Calculated properties

Rb2NbBr6 (I4/mmm, no. 139)
functional: r2SCAN+rVV10
density-of-states mass of conduction electrons: 2.4 m_e
effective density of states in the conduction band at 300 K: 9.1e+19 per cm³
energy separation to the next conduction band of the same spin: 0.06 eV
hole eff. mass: 21 m_e
m*_DOS,h: 10 m_e
effective density of states at the valence band edge at 300 K: 8.2e+20 per cm³

RbLiNd2Se4 (Cmcm, no. 63)
functional: r2SCAN+rVV10
density-of-states mass of conduction electrons: 0.68 m_e
effective density of states in the conduction band at 300 K: 1.4e+19 per cm³
gap to the next-higher conduction band: 0.00 eV
hole eff. mass: 1.2 m_e
m*_DOS,h: 2.1 m_e
effective density of states at the valence band edge at 300 K: 7.8e+19 per cm³

RbTl(SeH)2 (I4/m, no. 87)
functional: r2SCAN+rVV10
density-of-states mass of conduction electrons: 0.25 m_e
effective density of states in the conduction band at 300 K: 3.1e+18 per cm³
gap to the next-higher conduction band: 0.83 eV
hole eff. mass: 0.77 m_e
m*_DOS,h: 0.72 m_e
effective density of states at the valence band edge at 300 K: 1.5e+19 per cm³

C9H6BrClO (P2_1/c, no. 14)
functional: r2SCAN+rVV10
density-of-states mass of conduction electrons: 3.0 m_e
effective density of states in the conduction band at 300 K: 1.3e+20 per cm³
gap to the next-higher conduction band: 0.00 eV
hole eff. mass: 8.6 m_e
m*_DOS,h: 9.4 m_e
effective density of states at the valence band edge at 300 K: 7.3e+20 per cm³

Cs2K2HgSb2 (R-3m)
functional: r2SCAN+rVV10
density-of-states mass of conduction electrons: 0.30 m_e
effective density of states in the conduction band at 300 K: 4.2e+18 per cm³
gap to the next-higher conduction band: 1.13 eV
hole eff. mass: 1.5 m_e
m*_DOS,h: 3.7 m_e
effective density of states at the valence band edge at 300 K: 1.8e+20 per cm³

Ba3Al3N5 (P-1, no. 2)
functional: DFT (r2SCAN)
density-of-states mass of conduction electrons: 1.9 m_e
effective density of states in the conduction band at 300 K: 6.3e+19 per cm³
gap to the next-higher conduction band: 0.35 eV
hole eff. mass: 1.8 m_e
m*_DOS,h: 3.3 m_e
effective density of states at the valence band edge at 300 K: 1.5e+20 per cm³

TlScTe2 (P6_3/mmc, no. 194)
functional: r2SCAN+rVV10
density-of-states mass of conduction electrons: 2.7 m_e
effective density of states in the conduction band at 300 K: 1.1e+20 per cm³
gap to the next-higher conduction band: 0.00 eV
hole eff. mass: 0.21 m_e
m*_DOS,h: 0.22 m_e
effective density of states at the valence band edge at 300 K: 2.7e+18 per cm³

Y4N2SeS2 (C2/m, no. 12)
functional: DFT (r2SCAN)
density-of-states mass of conduction electrons: 1.7 m_e
effective density of states in the conduction band at 300 K: 5.7e+19 per cm³
gap to the next-higher conduction band: 0.81 eV
hole eff. mass: 0.69 m_e
m*_DOS,h: 0.98 m_e
effective density of states at the valence band edge at 300 K: 2.4e+19 per cm³